DFT results

According to HSE06 hybrid DFT, Ni3Ag6Sn2Bi (P3m1) has a formation energy of 0.07 eV atom⁻¹.

According to PET-MAD-S 1.6 (machine-learned potential), BaSrAg2Te2F2 (P4mm) has a formation energy of -2.20 eV atom⁻¹.

At the r2SCAN meta-GGA level, Ti4Co2AgIn4 (P2/m) shows a formation energy of -0.26 eV atom⁻¹.

According to AM05, auricupride (Cu₃Au) has a formation energy of -0.05 eV atom⁻¹. When it is measured, the formation enthalpy is -26.8 kJ/mol (L12).

According to r2SCAN meta-GGA, Ni₈P (I4/mmm) has a formation energy of -0.10 eV atom⁻¹.

At the DFT-LDA level, ordered SnS₀.₄Te₀.₆ (Cm) shows a formation energy of -0.32 eV atom⁻¹.

According to DFT-LDA, B2NP (P3m1) (remark: doubtful: it includes the strain energy of another functional's geometry) has a formation energy of -0.06 eV atom⁻¹.

At the r2SCAN meta-GGA level, La2Mn3ZnGe4 (P-4m2) shows a formation energy of -0.63 eV atom⁻¹.

At the r²SCANh level, BaInGaO4 (I-4) shows a formation energy of -2.17 eV atom⁻¹.

At the r2SCAN meta-GGA level, Li₃SbS₄ (I4̄2m) shows a formation energy of -0.99 eV atom⁻¹.

According to r²SCANh, 1T-FeI₂ has a formation energy of -0.58 eV atom⁻¹. When it is measured, the formation enthalpy is -113 kJ/mol, or -0.3904 eV/atom (298 K).

At the BLYP level, LaHf₂CoIr (Cmcm) (remark: doubtful: it includes the strain energy of another functional's geometry) shows a formation energy of -0.67 eV atom⁻¹.

According to DFT-LDA, WIrNi2 (I4/mmm) (remark: doubtful: it includes the strain energy of another functional's geometry) has a formation energy of -0.13 eV atom⁻¹.

According to r2SCAN meta-GGA, Ca₂PdScO₆ (P2₁/c) has a formation energy of -2.41 eV atom⁻¹.

According to revTPSS, delta3-MoN has a formation energy of -0.48 eV atom⁻¹. Experiment gives MoN (phase not stated) a formation enthalpy of -70 kJ/mol.

According to PET-OMat-S (machine-learned potential), ZnCd₃SeS₂Te (Cm) has a formation energy of -0.56 eV atom⁻¹.